r²SCAN with HSE06 band edges run on InAl7N8 (Cm), Ni on In's site, in equilibrium with the phases into which the crystal would decompose finished: formation energy at the VBM for charge state +3 = 1.25 eV, formation energy at the VBM for charge state +2 = 0.97 eV, formation energy at the VBM for charge state +1 = 1.08 eV, formation energy at the VBM for charge state 0 = 1.78 eV, formation energy at the VBM for charge state -1 = 4.51 eV, formation energy at the VBM for charge state -2 = 9.12 eV
r2SCAN run on Re5B7 (P-6m2), non-spin-polarized finished: cell volume per atom = 10 Å³/atom
r²SCAN+SOC run on Ca3Al3NbSi2O14 (P321), hole carriers (remark: The holes are so heavy that they may hop rather than move in bands, which the calculation assumes) finished: thermoelectric power (TEP) at 600 K with doping of 1e+18 per cubic centimetre = 823 μV K⁻¹, thermoelectric power (TEP) at 600 K with doping of 1e+19 per cubic centimetre = 625 μV K⁻¹, thermoelectric power (TEP) at 600 K with doping of 1e+20 per cubic centimetre = 426 μV K⁻¹, thermoelectric power (TEP) at 600 K with doping of 1e+21 per cubic centimetre = 229 μV K⁻¹
r2SCAN run on Na2CuP (Cmcm) finished: net magnetic moment μ = 0.0 μB/atom
GW (G0W0@r²SCAN) run on ErBi2O4Br (P4/mmm) (remark: 4f levels left out) finished: computed minimum direct band gap = 3.17 eV, quasiparticle renormalization factor Z at the VBM = 0.78, quasiparticle residue at the bottom of the conduction band = 0.83, computed band gap with SOC = 2.62 eV, computed smallest direct gap including spin–orbit coupling (SOC) = 3.00 eV
r²SCAN+rVV10 with HSE06 band edges run on Sb2Te2S (R-3m), substitutional Sn impurity at the Sb site, Δμ at the growth limit of lowest defect ΔHf finished: formation energy at the VBM for charge state 0 = 0.39 eV, formation energy at the VBM for charge state -1 = 0.39 eV
r2SCAN run on Sr2Pd2In (Fdd2) finished: reflectance (λ = 450 nm) = 46 %, reflectance (λ = 550 nm) = 56 %, reflectance (λ = 633 nm) = 61 %, reflectance (λ = 650 nm) = 62 %
r²SCAN+rVV10 run on Cd2SeS (P-4m2), at T = 300 K finished: median mean free path of heat-carrying phonons = 140 nm, median phonon group velocity (heat-carrying modes) = 1.9 km/s, median heat-carrier lifetime = 75 ps
PBEsol run on Mg2SiGeP3Bi (P1) finished: directional harmonic mean hole mass ⟨1/mh*⟩⁻¹ = 0.264 m₀, shear modulus (VRH average) = 24.04 GPa, Hill Young's modulus EH = 63.30 GPa, ω_max(Γ) of the simulation cell = 452.3 cm^-1, energy of mixing ΔE_mix (reference states: Mg2Si2P3Bi and Mg2Ge2P3Bi, both in space group C2) = -0.896 meV atom⁻¹, polycrystalline Poisson's ratio ν (Hill average) = 0.316
HSE06+SOC run on interface of InAs1−xPx (x = 0.0625) with InAs1−xPx (x = 0.1875) on InAs0.9375P0.0625(001) finished: electron barrier from InAs0.9375P0.0625 into InAs0.8125P0.1875 = 0.056 eV, hole barrier from InAs0.9375P0.0625 into InAs0.8125P0.1875 = 0.034 eV, computed energy gap of InAs0.9375P0.0625 = 0.357 eV, computed energy gap of InAs0.8125P0.1875 = 0.448 eV
WC run on Zr2Bi (I4/mmm) finished: electronic density of states near the Fermi level (within about 0.2 eV) = 0.828 states/eV per atom
r²SCAN+rVV10 run on Mg3SnP2Se2 (P-4m2) finished: density = 3.37 g/cm3, formation energy ΔEcp relative to the most competing phases = 23 meV atom⁻¹, E_coh = 3.59 eV atom⁻¹
r2SCAN run on LuBrI2 (P2_1/m), in the LaBrI2 lattice finished: total (electronic + ionic) dielectric constant = 18
r2SCAN run on CaIn2TiO6 (Pnma) finished: net magnetic moment μ = 0.0 μB/atom
r²SCAN+rVV10 with HSE06 band edges run on BaB2Se4 (Cccm), substitutional Be impurity at the B site, Δμ at the growth limit of lowest defect ΔHf (remark: further charges may be stable) finished: ΔHf (EF = E_VBM + Eg/2) = 0.22 eV
r2SCAN run on Ca6In5Sn (Cmmm) finished: colour parameter L* = 82, a* value = 6, color parameter b* = 5, metric chroma C*ab = 8
r2SCAN run on NaYPd6O8 (Pm-3) finished: Na-site Vzz = 0.00 ×10²¹ V/m², Y-site Vzz = 0.00 ×10²¹ V/m², O-site Vzz = -11.9 ×10²¹ V/m², electric field gradient asymmetry η at the oxygen nucleus = 0.00, O quadrupolar coupling magnitude = 7.38 MHz, highest pure quadrupole resonance frequency of oxygen = 2.21 MHz
r2SCAN run on YRh4Sn (F-43m) finished: DOS at the Fermi level (SOC included) = 0.81 per eV per atom
r2SCAN run on Hf2Au (I4/mmm) finished: Hf 5d contribution to N(EF) in states per eV per Hf atom = 0.26, Au 5d contribution to N(EF) in states per eV per Au atom = 0.045
r²SCAN+rVV10 run on P63/mmc Zr(0001) on Fm-3m HoTe(100), fit 2 finished: separation work = 1.88 J/m^2, smallest cross-interface atomic separation = 2.90 angstrom, work function difference (Zr minus HoTe) = 1.03 eV
r2SCAN run on La3Zr on amorphous Al2O3 (remark: a learned potential made the glass) finished: metal work function after separation from the dielectric = 2.724 eV
r2SCAN run on YCu5In7 (Imm2) finished: real part of the dielectric constant at a wavelength of 633 nm = -15, ε2 at 633 nm = 38
r2SCAN run on Sc6PTe3S2 (C2/m) finished: shortest Sc–P bond length = 2.57 angstrom, shortest Sc–S bond length = 2.62 angstrom, shortest Sc–Te bond length = 2.97 angstrom
r2SCAN run on HfNb2Mo2 (Cmcm) finished: DOS at the Fermi level (SOC included) = 1.07 per eV per atom
r²SCAN+rVV10 run on monoclinic K2TeBr6 (P21/c), (012) surface finished: E_surf = 0.2 J/m^2
r²SCAN+rVV10 run on Rb3TlPu3Se8 (R-3m) finished: transport spin polarization Pt = -47 %
HSE06 run on Sr16Cu8O23 (P-1), (010)-oriented surface, O (out of SrO) termination above Cu, Sr (out of SrO), O (out of SrO), O, Sr, O, Sr (out of SrO) and Cu, from the bulk band edges finished: E_vac − E_VBM = 5.0 eV
r²SCAN+rVV10 shifted to the HSE06 gap run on CsMgGaBr4 (P2_1/m) finished: refractive index at 589 nm for light polarized along b = 1.90, RI at 589 nm (39° from the c axis) = 1.94, principal refractive index at 589 nm (14° from a) = 1.99
r2SCAN run on Zr2NiRuSb2 (I-42d) finished: average ħω_LO = 32 meV
HSE06 run on SnS (Cmc2_1) finished: computed band gap = 1.4 eV [measured: SnS (orthorhombic, Pnma): band gap = 1.08 eV]
r²SCAN+U run on Sr2Ni(PO4)2 (P2_1/c), (010)-oriented surface, Sr termination above O finished: vertical relaxation of surface strontium (negative towards the centre of the slab) = -0.34 angstrom
r2SCAN run on Sc2InIO8 (Cmmm) finished: effective hole mass parallel to b = 1.9 m₀, hole effective mass along the a axis = 1.9 m₀, mh* (∥ c) = 2.3 m₀